PBE+D3 gives A15 V₃Ir a cell volume of 105.6 Å³ and a number of formula units Z of 2. vdW-DF3-opt1 gives Mg₃HgO₄ [P3m1] a cell volume of 104.5 Å³ and a number of formula units Z of 1. PBE predicts that AgPO₃ (silver metaphosphate) [P2₁2₁2₁] has a cell volume (20 atoms) of 323.8 Å³. PET-OMAD-S (machine-learned potential) gives Zr₂AlN MAX phase a cell volume (8 atoms) of 128.5 Å³. r²SCAN gives KCdAs [P4/nmm] a cell volume of 165.5 Å³, a number of atoms in the cell of 6 and a volume per atom of 27.58 Å³. r²SCAN gives Ti₃Pd₂ [P4/mmm] a cell volume (10 atoms) of 158.0 Å³. r²SCAN gives Be3Si2O7 [P21] a cell volume of 433.9 Å³ and a number of formula units Z of 4. PET-MAD-S 1.6+D3(BJ) (machine-learned potential) predicts that Fr2TlScCl6 [Fm-3m] has a cell volume (Z = 4) of 1329 Å³. r2SCAN+U predicts that LaMnAlO₄ [P1] has a cell volume (Z = 11) of 872.4 Å³ and a volume per atom of 11.33 Å³. OFR2 gives Pt₃Pd₅ [R-3m] a cell volume (hexagonal axes, Z = 3) of 354.5 Å³. r2SCAN+U+rVV10 gives CsMn2SnCl8 [P-3] a cell volume (12 atoms) of 334.2 Å³. r2SCAN+D3 gives La4InSbS9 [P41212] a cell volume of 2988 Å³ and a number of formula units Z of 8. PET-MAD-S 1.6+D3(BJ) (machine-learned potential) gives Cs₄BiTaCl₁₂ [R-3m] a cell volume (hexagonal axes) of 1696 Å³, a number of atoms in the cell of 54 and a volume per atom of 31.41 Å³. r²SCAN gives Li₂MgPb [Fm-3m] a cell volume (16 atoms) of 309.8 Å³. r²SCAN predicts that K₂CaSnO₄ [P2/m] has a cell volume (8 atoms) of 119.4 Å³. r²SCAN predicts that LiInSnO₄ [Imma] has a cell volume (28 atoms) of 356.4 Å³. r²SCAN predicts that CeB₂ [P6/mmm] has a cell volume of 37.02 Å³ and a number of formula units Z of 1. PET-OMat-S (machine-learned potential) gives MoO2Se [P4/mmm] a cell volume (Z = 1) of 73.17 Å³. PET-OMat-S (machine-learned potential) predicts that TaNbCN [Pmm2] has a cell volume (8 atoms) of 90.60 Å³ and a volume per atom of 11.32 Å³. PET-OMat-S (machine-learned potential) gives Nb₆Cu₃Ag [Amm2] a cell volume of 331.3 Å³ and a number of atoms in the cell of 20. r²SCAN predicts that anticotunnite magnesium silicide has a cell volume of 234.6 Å³ and a number of atoms in the cell of 12. PBE predicts that TaSi₂ (tantalum disilicide) [Cmcm] has a cell volume (12 atoms) of 182.0 Å³ and a volume per atom of 15.17 Å³. HSE06 predicts that Rb₂PdF₅ [P4/mmm] has a cell volume of 161.2 Å³, a number of formula units Z of 1 and a volume per atom of 20.16 Å³. r²SCAN predicts that InGaAl2Sb4 [P-4m2] has a cell volume (8 atoms) of 245.2 Å³.